1. ordered Zr0.25Ti0.75N (space group No. 166): r²SCAN net magnetic moment μ 0.0 Bohr magnetons per atom